Computed values

## KCr2Ir2O8 (C2/m, monoclinic)
r2SCAN results
remark: another spin order may be lower
total spin moment per formula unit: 3.30 μB

## Ca4AlSi3 (Imm2)
r2SCAN results
total magnetic moment: 0.00 μB/formula unit

## CsBaPtAu2 (Cmcm)
r2SCAN results
total spin moment per formula unit: 0.00 μB

## silver tetraiodomercurate (P-4m2, tetragonal)
r2SCAN+rVV10 results
net magnetic moment: 0.00 μB/formula unit

## Sc6Pd7Al16 (Fm-3m)
r2SCAN results
remark: the magnetic order is undecided
total spin moment per formula unit: 3.38 μB

## Hf24Ti7OsO64 (Cm, monoclinic)
r2SCAN results
remark: the magnetic order is undecided
magnetic moment: 2.00 μB/formula unit

## NaFe2Si2 (I4/mmm)
r2SCAN results
magnetic moment: 3.4 μB per formula unit

## YIr3Sn2 (P6mm)
r2SCAN results
magnetic moment: 0.00 μB per formula unit

## Ga2AlSb3 (I-4m2, tetragonal)
r2SCAN results
magnetic moment: 0.00 μB per formula unit

## Ni4Pt3 (R3)
r2SCAN results
total magnetic moment: 4.47 μB/formula unit

## Ba2Cu7Se6 (Amm2, orthorhombic)
r2SCAN results
magnetic moment per formula unit: 0.00 μB

## Mn14CoRu (Cmmm, orthorhombic)
r2SCAN results
total spin moment: 8.72 μB per formula unit

## CrCu3 (Pmmn, orthorhombic)
PBEsol+SOC results
remark: not the ground state
magnetic moment: 3.40 μB per formula unit

## Cs2RhF4Cl2 (I4/mmm, tetragonal)
WC results
total magnetic moment per formula unit: 1.00 μB

## CaMn2PAs (P3m1, trigonal)
r2SCAN results
remark: another spin order may be lower
net moment per formula unit: 4.90 μB

## AlAsTe (Pnma, orthorhombic)
r2SCAN+rVV10 results
magnetic moment: 0.00 μB per formula unit